Computed values

| formula | space group | theory | field gradient Vzz (Ca) [×10²¹ V/m²] | field gradient's asymmetry (Ca) | quadrupole coupling size (Ca) [MHz] | highest NQR line (Ca) [MHz] | field gradient Vzz (As) [×10²¹ V/m²] | field gradient's asymmetry (As) |
|---|---|---|---|---|---|---|---|---|
| CaCeAs2 | R-3m, No. 166 | r2SCAN+rVV10 | -0.44 | 0.00 | 0.430 | 0.092 | 1.64 | 0.00 |